Simulation summary

Y3NbO7 (C2221)
functional: OFR2
conventional cell volume (Z = 4): 576.3 Å³

T2-MgAl2C2 (P-3m1)
functional: PBEsol
conventional cell volume (Z = 1): 56.95 Å³

CaAu2AgZn2 (P-3m1)
functional: PBEsol
conventional cell volume: 110.8 Å³
number of formula units Z: 1

SnAg₂BeTe₂Se₂ (No. 5)
functional: MACE-MPA-0 (machine-learned potential)
conventional cell volume: 445.1 Å³
number of formula units Z: 2

Mg2RhSi2 (P4/mbm)
functional: r2SCAN
conventional cell volume (10 atoms): 161.1 Å³

CdHgTe2 (R3m)
functional: PET-OMAD-S (machine-learned potential)
conventional cell volume (hexagonal axes): 413.4 Å³
number of atoms in the cell: 12

Ag₃NO₄ (No. 218)
functional: PBEsol
conventional cell volume (Z = 2): 197.7 Å³

KTlCdSnS4 (I222)
functional: PBEsol
conventional cell volume: 395.8 Å³
number of atoms in the cell: 16
volume per atom: 24.74 Å³

MnLaSi₂ (No. 63)
functional: HSE12s
conventional cell volume (16 atoms): 327.5 Å³

BaTlI₃ (No. 62)
functional: r2SCAN+rVV10
conventional cell volume: 857.8 Å³
number of formula units Z: 4
volume per atom: 42.89 Å³

SnCdSb₂ (No. 160)
functional: MACE-MPA-0 (machine-learned potential)
conventional cell volume (hexagonal axes): 432.0 Å³
number of atoms in the cell: 12

GeNbO₄ (No. 1)
functional: r2SCAN
conventional cell volume (72 atoms): 943.2 Å³

AlAu₃Pd₄ (No. 69)
functional: EAM (force field)
remark: doubtful: it relaxed to a cell whose proportions differ from the given one's by over 8%
conventional cell volume (Z = 4): 505.7 Å³
volume per atom: 15.80 Å³

In₂PSb (No. 115)
functional: PET-MAD-S 1.6 (machine-learned potential)
conventional cell volume: 120.2 Å³
number of formula units Z: 1
volume per atom: 30.05 Å³

ordered Hf₀.₅Zr₀.₅Se₂ (No. 7)
functional: PET-OMat-S (machine-learned potential)
conventional cell volume (12 atoms): 280.5 Å³
volume per atom: 23.38 Å³

PtRu₂Sc₃ (No. 164)
functional: r2SCAN
conventional cell volume: 199.1 Å³
number of atoms in the cell: 12
volume per atom: 16.59 Å³

ordered W₀.₅Mo₀.₅S₂ (No. 187)
functional: rev-vdW-DF2
conventional cell volume: 107.5 Å³
number of atoms in the cell: 6

Hf₂CO (No. 166)
functional: PBE
conventional cell volume (hexagonal axes, Z = 3): 147.5 Å³

RuMoV₂ (No. 225)
functional: LDA
conventional cell volume (Z = 4): 211.1 Å³

zinc-blende AlP (F-43m)
functional: PBEsol
conventional cell volume (Z = 4): 163.5 Å³

SnSi₃ (No. 12)
functional: PET-OMAD-S (machine-learned potential)
conventional cell volume: 368.7 Å³
number of formula units Z: 4

VOF₂ (vanadium oxydifluoride) (No. 1)
functional: r2SCAN+U
conventional cell volume: 299.5 Å³
number of atoms in the cell: 24

NaMgLa2 (Pmm2)
functional: HSEsol
conventional cell volume: 128.8 Å³
number of formula units Z: 1

V₂TiSi₂C₅ (No. 160)
functional: MS2
conventional cell volume (hexagonal axes, Z = 3): 339.7 Å³

ZnAgIn₂ (No. 6)
functional: HSE06
conventional cell volume: 85.20 Å³
number of atoms in the cell: 4
volume per atom: 21.30 Å³

cubic boron nitride
functional: PBEsol
conventional cell volume: 46.94 Å³
number of atoms in the cell: 8
volume per atom: 5.867 Å³

CrB-type CoY
functional: PBEsol
conventional cell volume: 153.9 Å³
number of atoms in the cell: 8

Zn4Ta2O9 (P-3c1)
functional: HSE06
conventional cell volume (30 atoms): 329.7 Å³

BCN (No. 156)
functional: r2SCAN
conventional cell volume: 35.04 Å³
number of formula units Z: 2

perovskite NaSbO3 (Pnma)
functional: PBEsol
conventional cell volume (Z = 4): 229.5 Å³

C₁₆H₁₂Se₂ (No. 14)
functional: r2SCAN+D3(BJ)
conventional cell volume (Z = 4): 1315 Å³
volume per atom: 10.96 Å³

ordered Sn₀.₃₇₅Ge₀.₃₁₂₅Si₀.₃₁₂₅ (No. 156)
functional: PBEsol
conventional cell volume (16 atoms): 416.0 Å³
volume per atom: 26.00 Å³